Computed values

Hf<sub>3</sub>S<sub>5</sub>Te (P31m), freestanding sheet, 1-layer by PET-OMat-S+D3(BJ) (machine-learned potential) => cleavage energy E<sub>cl</sub> 0.38 J/m²
Ga<sub>3</sub>In<sub>3</sub>S<sub>2</sub>Te<sub>4</sub> (Cm), freestanding sheet, 1-layer by r2SCAN+D3(BJ) => cleavage energy E<sub>cl</sub> 0.24 J/m²
ScTaS4 (P2/m), sheet, 1 layer by r2SCAN+D3(BJ) => cleavage energy E<sub>cl</sub> 0.37 J/m²
SbInSeTe<sub>2</sub> (R3m), freestanding sheet, 2 layers thick by r2SCAN+D3(BJ) => cleavage energy E<sub>cl</sub> 0.36 J/m²
beta-TeI (C2/m), sheet, 2 layers by r2SCAN+D3(BJ) => cleavage energy E<sub>cl</sub> 0.25 J/m²
CaOCl (C2/m), freestanding sheet, 1-layer by HSE06+D3 => cleavage energy E<sub>cl</sub> 0.16 J/m²
FeC<sub>6</sub>Sn<sub>2</sub>N<sub>6</sub> (P-3), freestanding sheet, 1-layer by r2SCAN+D3(BJ) => cleavage energy E<sub>cl</sub> 0.34 J/m²
sodium palladium chloride (Na<sub>2</sub>PdCl<sub>6</sub>) (R-3), freestanding sheet, 1-layer by r2SCAN+D3(BJ) => cleavage energy E<sub>cl</sub> 0.23 J/m²